DFT results

When hole carriers in CaZnOS (P63mc, no. 186) is calculated with r2SCAN with spin–orbit coupling, the maximum PF/τ at 300 K is 9.3 ×10¹⁰ W/(m K² s), the maximum PF/τ at 600 K is 26 ×10¹⁰ W/(m K² s) and the maximum PF/τ at 900 K is 45 ×10¹⁰ W/(m K² s). When negative charge carriers (e⁻) in Ba3HfSn2O9 (P-3m1, no. 164) is calculated with r2SCAN with spin–orbit coupling, the maximum PF/τ at 300 K is 2.3 ×10¹⁰ W/(m K² s), the maximum PF/τ at 600 K is 6.4 ×10¹⁰ W/(m K² s) and the maximum PF/τ at 900 K is 11 ×10¹⁰ W/(m K² s). We ran HSE06 with spin–orbit coupling on negative charge carriers (e⁻) in Ba3SrMg4F16 (Cm, no. 8) and found that its maximum PF/τ at 300 K is 3.1 ×10¹⁰ W/(m K² s), its maximum PF/τ at 600 K is 8.4 ×10¹⁰ W/(m K² s) and its maximum PF/τ at 900 K is 15 ×10¹⁰ W/(m K² s). We ran r2SCAN with spin–orbit coupling on electrons in Ag2BiScSe4 (P2/m) (remark: The undoped crystal's own electrons and holes change the coefficient by 10 μV/K or more up to 10¹⁸ per cm³ at 600 K and up to 10¹⁹ at 900 K, and the second set's often at heavier doping and lower temperature too. Those values hang on the gap, and on giving electrons and holes the same relaxation time. r2SCAN usually makes a gap too narrow. HSE06 gives these bands a gap of 0.70 eV) and found that its (S²σ/τ)_max at T = 300 K subject to abs(S) ≥ 100 μV/K is 21 ×10¹⁰ W/(m K² s). When negative charge carriers (e⁻) in Bi3SbTe6 (R-3m, no. 166) is calculated with HSE06 with spin–orbit coupling, the (S²σ/τ)_max at T = 600 K subject to abs(S) ≥ 100 μV/K is 11 ×10¹⁰ W/(m K² s) and the (S²σ/τ)_max at T = 900 K subject to abs(S) ≥ 100 μV/K is 14 ×10¹⁰ W/(m K² s). We ran r2SCAN with spin–orbit coupling on negative charge carriers (e⁻) in LiCa3SbO6 (R-3c, no. 167) and found that its maximum PF/τ at 300 K is 2.8 ×10¹⁰ W/(m K² s), its maximum PF/τ at 600 K is 7.6 ×10¹⁰ W/(m K² s) and its maximum PF/τ at 900 K is 13 ×10¹⁰ W/(m K² s). We ran r2SCAN with spin–orbit coupling on negative charge carriers (e⁻) in Na2ZnGe (Cmcm, no. 63) (remark: The undoped crystal's own electrons and holes change the coefficient by 10 μV/K or more up to 10²⁰ per cm³ at 300 K, up to 10²⁰ at 600 K and up to 10²⁰ at 900 K, and the second set's often at heavier doping and lower temperature too. Those values hang on the overlap, and on giving electrons and holes the same relaxation time. r2SCAN can close a real gap. HSE06 gives these bands no gap) and found that its (S²σ/τ)_max at T = 900 K subject to abs(S) ≥ 100 μV/K is 34 ×10¹⁰ W/(m K² s). We ran r2SCAN with spin–orbit coupling on holes in Sr2HfS4 (Pbam) and found that its (S²σ/τ)_max at T = 300 K subject to abs(S) ≥ 100 μV/K is 4.2 ×10¹⁰ W/(m K² s). We ran r2SCAN with spin–orbit coupling on electrons in IrSi3P3 (P21) and found that its (S²σ/τ)_max at T = 300 K subject to abs(S) ≥ 100 μV/K is 13 ×10¹⁰ W/(m K² s). When electrons in NaCuO (I4/mmm) is calculated with r2SCAN with spin–orbit coupling, the maximum PF/τ at 300 K is 12 ×10¹⁰ W/(m K² s), the maximum PF/τ at 600 K is 30 ×10¹⁰ W/(m K² s) and the maximum PF/τ at 900 K is 43 ×10¹⁰ W/(m K² s). We ran HSE06 with spin–orbit coupling on negative charge carriers (e⁻) in GaAlF6 (R-3, no. 148) and found that its maximum PF/τ at 300 K is 3.1 ×10¹⁰ W/(m K² s), its maximum PF/τ at 600 K is 8.7 ×10¹⁰ W/(m K² s) and its maximum PF/τ at 900 K is 16 ×10¹⁰ W/(m K² s). We ran r2SCAN with spin–orbit coupling on hole carriers in Cu2InAlSe2S2 (P1, no. 1) (remark: The undoped crystal's own electrons and holes change the coefficient by 10 μV/K or more up to 10¹⁸ per cm³ at 900 K, and the second set's often at heavier doping and lower temperature too. Those values hang on the gap, and on giving electrons and holes the same relaxation time. r2SCAN usually makes a gap too narrow. HSE06 gives these bands a gap of 1.71 eV) and found that its (S²σ/τ)_max at T = 300 K subject to abs(S) ≥ 100 μV/K is 15 ×10¹⁰ W/(m K² s). When holes in KHgF3 (Pm-3m) is calculated with r2SCAN with spin–orbit coupling (remark: The undoped crystal's own electrons and holes change the coefficient by 10 μV/K or more up to 10¹⁸ per cm³ at 900 K, and the second set's often at heavier doping and lower temperature too. Those values hang on the gap, and on giving electrons and holes the same relaxation time. r2SCAN usually makes a gap too narrow. HSE06 gives these bands a gap of 2.16 eV), the maximum PF/τ at 300 K is 34 ×10¹⁰ W/(m K² s), the maximum PF/τ at 600 K is 64 ×10¹⁰ W/(m K² s) and the maximum PF/τ at 900 K is 90 ×10¹⁰ W/(m K² s). When hole carriers in BaGa4O7 (P63/m, no. 176) is calculated with HSE06 with spin–orbit coupling, the maximum PF/τ at 300 K is 29 ×10¹⁰ W/(m K² s), the maximum PF/τ at 600 K is 39 ×10¹⁰ W/(m K² s) and the maximum PF/τ at 900 K is 40 ×10¹⁰ W/(m K² s). When negative charge carriers (e⁻) in Tl2PbZrSe4 (C2/c, no. 15) is calculated with r2SCAN with spin–orbit coupling (remark: The undoped crystal's own electrons and holes change the coefficient by 10 μV/K or more up to 10¹⁸ per cm³ at 900 K, and the second set's often at heavier doping and lower temperature too. Those values hang on the gap, and on giving electrons and holes the same relaxation time. r2SCAN usually makes a gap too narrow. HSE06 gives these bands a gap of 0.82 eV), the maximum PF/τ at 300 K is 2.8 ×10¹⁰ W/(m K² s), the maximum PF/τ at 600 K is 7.3 ×10¹⁰ W/(m K² s) and the maximum PF/τ at 900 K is 12 ×10¹⁰ W/(m K² s). We ran r2SCAN with spin–orbit coupling on electrons in Sn5TeSe4 (C2/m) (remark: The undoped crystal's own electrons and holes change the coefficient by 10 μV/K or more up to 10¹⁸ per cm³ at 300 K, up to 10¹⁹ at 600 K and up to 10²⁰ at 900 K, and the second set's often at heavier doping and lower temperature too. Those values hang on the gap, and on giving electrons and holes the same relaxation time. r2SCAN usually makes a gap too narrow. HSE06 gives these bands a gap of 0.14 eV) and found that its maximum PF/τ at 300 K is 25 ×10¹⁰ W/(m K² s), its maximum PF/τ at 600 K is 51 ×10¹⁰ W/(m K² s) and its maximum PF/τ at 900 K is 77 ×10¹⁰ W/(m K² s). When holes in NaGaCl4 (P212121) is calculated with r2SCAN with spin–orbit coupling (remark: The holes are so heavy that they may hop rather than move in bands, which the calculation assumes), the maximum PF/τ at 300 K is 5.5 ×10¹⁰ W/(m K² s) and the maximum PF/τ at 600 K is 7.0 ×10¹⁰ W/(m K² s). When holes in ZnIn2SeS3 (P2/m) is calculated with r2SCAN with spin–orbit coupling, the (S²σ/τ)_max at T = 300 K subject to abs(S) ≥ 100 μV/K is 6.0 ×10¹⁰ W/(m K² s). We ran HSE06 with spin–orbit coupling on negative charge carriers (e⁻) in Ca3W2N6 (I4/mmm, no. 139) and found that its maximum PF/τ at 600 K is 1.5 ×10¹⁰ W/(m K² s) and its maximum PF/τ at 900 K is 3.0 ×10¹⁰ W/(m K² s). We ran HSE06 with spin–orbit coupling on hole carriers in SrYAgTe2Se (Cmcm, no. 63) and found that its (S²σ/τ)_max at T = 300 K subject to abs(S) ≥ 100 μV/K is 5.0 ×10¹⁰ W/(m K² s). We ran HSE06 with spin–orbit coupling on negative charge carriers (e⁻) in Au7P10I (P-31m, no. 162) and found that its maximum PF/τ at 300 K is 5.7 ×10¹⁰ W/(m K² s), its maximum PF/τ at 600 K is 17 ×10¹⁰ W/(m K² s) and its maximum PF/τ at 900 K is 30 ×10¹⁰ W/(m K² s). When hole carriers in Sr3GeO (Pnma, no. 62) is calculated with r2SCAN with spin–orbit coupling (remark: The undoped crystal's own electrons and holes change the coefficient by 10 μV/K or more up to 10¹⁸ per cm³ at 600 K and up to 10¹⁹ at 900 K, and the second set's often at heavier doping and lower temperature too. Those values hang on the gap, and on giving electrons and holes the same relaxation time. r2SCAN usually makes a gap too narrow. HSE06 gives these bands a gap of 0.70 eV), the maximum PF/τ at 600 K is 18 ×10¹⁰ W/(m K² s). When negative charge carriers (e⁻) in AgAlS2 (R-3m, no. 166) is calculated with HSE06 with spin–orbit coupling, the maximum PF/τ at 300 K is 11 ×10¹⁰ W/(m K² s), the maximum PF/τ at 600 K is 33 ×10¹⁰ W/(m K² s) and the maximum PF/τ at 900 K is 62 ×10¹⁰ W/(m K² s). When hole carriers in AgBi2S3Cl (P21/m, no. 11) is calculated with r2SCAN with spin–orbit coupling (remark: The undoped crystal's own electrons and holes change the coefficient by 10 μV/K or more up to 10¹⁸ per cm³ at 600 K and up to 10¹⁹ at 900 K, and the second set's often at heavier doping and lower temperature too. Those values hang on the gap, and on giving electrons and holes the same relaxation time. r2SCAN usually makes a gap too narrow. HSE06 gives these bands a gap of 1.16 eV), the maximum PF/τ at 300 K is 34 ×10¹⁰ W/(m K² s), the maximum PF/τ at 600 K is 68 ×10¹⁰ W/(m K² s) and the maximum PF/τ at 900 K is 91 ×10¹⁰ W/(m K² s). When hole carriers in KZnB3O6 (P-1, no. 2) is calculated with HSE06 with spin–orbit coupling, the maximum PF/τ at 300 K is 12 ×10¹⁰ W/(m K² s), the maximum PF/τ at 600 K is 18 ×10¹⁰ W/(m K² s) and the maximum PF/τ at 900 K is 19 ×10¹⁰ W/(m K² s). When hole carriers in Sr3MgTa2O9 (P-3m1, no. 164) is calculated with r2SCAN with spin–orbit coupling, the maximum PF/τ at 300 K is 32 ×10¹⁰ W/(m K² s), the maximum PF/τ at 600 K is 60 ×10¹⁰ W/(m K² s) and the maximum PF/τ at 900 K is 72 ×10¹⁰ W/(m K² s). We ran r2SCAN with spin–orbit coupling on hole carriers in SrSnSeS (Pmm2, no. 25) (remark: The undoped crystal's own electrons and holes change the coefficient by 10 μV/K or more up to 10¹⁸ per cm³ at 600 K and up to 10¹⁹ at 900 K, and the second set's often at heavier doping and lower temperature too. Those values hang on the gap, and on giving electrons and holes the same relaxation time. r2SCAN usually makes a gap too narrow. HSE06 gives these bands a gap of 0.47 eV) and found that its (S²σ/τ)_max at T = 300 K subject to abs(S) ≥ 100 μV/K is 4.1 ×10¹⁰ W/(m K² s), its (S²σ/τ)_max at T = 600 K subject to abs(S) ≥ 100 μV/K is 20 ×10¹⁰ W/(m K² s) and its (S²σ/τ)_max at T = 900 K subject to abs(S) ≥ 100 μV/K is 57 ×10¹⁰ W/(m K² s). We ran HSE06 with spin–orbit coupling on hole carriers in InSiTe3 (P-31m, no. 162) and found that its (S²σ/τ)_max at T = 300 K subject to abs(S) ≥ 100 μV/K is 8.1 ×10¹⁰ W/(m K² s). When electrons in Sr2Cu2ZnO2S2 (I4/mmm) is calculated with r2SCAN with spin–orbit coupling, the maximum PF/τ at 300 K is 1.9 ×10¹⁰ W/(m K² s), the maximum PF/τ at 600 K is 5.3 ×10¹⁰ W/(m K² s) and the maximum PF/τ at 900 K is 9.4 ×10¹⁰ W/(m K² s). When holes in LaBN2 (P-1) is calculated with HSE06 with spin–orbit coupling, the maximum PF/τ at 300 K is 11 ×10¹⁰ W/(m K² s), the maximum PF/τ at 600 K is 18 ×10¹⁰ W/(m K² s) and the maximum PF/τ at 900 K is 22 ×10¹⁰ W/(m K² s). We ran HSE06 with spin–orbit coupling on negative charge carriers (e⁻) in C12H24CaCl2N6O7 (C2, no. 5) and found that its maximum PF/τ at 300 K is 13 ×10¹⁰ W/(m K² s), its maximum PF/τ at 600 K is 14 ×10¹⁰ W/(m K² s) and its maximum PF/τ at 900 K is 14 ×10¹⁰ W/(m K² s). When electrons in K2NiAs2 (Cmcm) is calculated with r2SCAN with spin–orbit coupling (remark: The undoped crystal's own electrons and holes change the coefficient by 10 μV/K or more up to 10¹⁸ per cm³ at 300 K, up to 10¹⁹ at 600 K and up to 10²⁰ at 900 K, and the second set's often at heavier doping and lower temperature too. Those values hang on the gap, and on giving electrons and holes the same relaxation time. r2SCAN usually makes a gap too narrow. HSE06 gives these bands a gap of 1.41 eV), the maximum PF/τ at 300 K is 17 ×10¹⁰ W/(m K² s), the maximum PF/τ at 600 K is 47 ×10¹⁰ W/(m K² s) and the maximum PF/τ at 900 K is 68 ×10¹⁰ W/(m K² s).